vdW-DF2 run on vanadium aluminum oxide VAlO3 (space group P2_1/m, #11) (remark: not the ground state) finished: net spin moment = 0.40 μB/atom
r2SCAN meta-GGA run on potassium lithium copper fluoride K3LiCu2F9 (space group P-3m1, #164) finished: net spin moment = 0.00 μB/atom
r2SCAN meta-GGA run on TbPt2Sn intermetallic (space group P6_3/mmc, #194) (remark: 4f moments left out) finished: net spin moment = 0.00 μB/atom
r2SCAN meta-GGA run on iron titanium sulfide FeTi4S8 (space group C2/m, #12) finished: net spin moment = 0.18 μB/atom
r2SCAN+rVV10 run on Fe8BaK7Se8S8 (space group P-4m2, #115) finished: net spin moment = 0.00 μB/atom
r2SCAN meta-GGA run on Sc3RuC4 (space group Immm) finished: net spin moment = 0.00 μB/atom
r2SCAN+U+rVV10 run on MnH2P3O10·2H2O (space group P2/c, #13) finished: net spin moment = 0.00 μB/atom
r2SCAN+rVV10 run on La3CuO5 (space group P21/m) finished: net spin moment = 0.00 μB/atom
vdW-DF-C09 run on manganese ruthenium germanide MnRu4Ge3 (space group I4/mmm, #139) finished: net spin moment = 0.00 μB/atom
DFT (PBEsol) run on VSn2TaO8 (space group Immm) finished: net spin moment = 0.16 μB/atom
LDA (VWN)+U run on zirconium titanium vanadium sulfide Zr2TiVS8 (space group P-3m1, #164) finished: net spin moment = 0.08 μB/atom
r2SCAN+U+rVV10 run on alpha-FeSO3·3H2O finished: net spin moment = 0.00 μB/atom
r2SCAN meta-GGA run on TiAg2Zn4 intermetallic (space group Cmmm, #65) finished: net spin moment = 0.15 μB/atom
r2SCAN meta-GGA run on TiFe4Ir intermetallic (space group F-43m, #216) finished: net spin moment = 1.70 μB/atom
r2SCAN+U run on BaFe3C4O12 (space group R3, #146) finished: net spin moment = 0.00 μB/atom
PBEsol+SOC run on Fe2NiSn3 intermetallic (space group Cmmm, #65) finished: net spin moment = 0.51 μB/atom
r2SCAN+U run on SrFeO4B (space group Pnma, #62) finished: net spin moment = 0.00 μB/atom
r2SCAN meta-GGA run on Li6MgSn2 intermetallic (space group Pnnm, #58) finished: net spin moment = 0.00 μB/atom
r2SCAN+U run on FeMo2O4 (space group I41/amd) (remark: the magnetic order is undecided) finished: net spin moment = 0.00 μB/atom
r2SCAN meta-GGA run on La6AgAu intermetallic (space group I4/mmm, #139) finished: net spin moment = 0.00 μB/atom
DFT (PBEsol) run on Fe5CoPd6 intermetallic (space group Immm, #71) finished: net spin moment = 1.54 μB/atom
r2SCAN meta-GGA run on titanium gallium antimonide Ti12Ga3Sb (space group Pmmm, #47) finished: net spin moment = 0.00 μB/atom
r2SCAN meta-GGA run on iron cobalt silicide Fe5Co6Si (space group Immm, #71) finished: net spin moment = 2.11 μB/atom
r2SCAN meta-GGA run on HfMn2FeCo4 intermetallic (space group P4/mmm, #123) finished: net spin moment = 1.77 μB/atom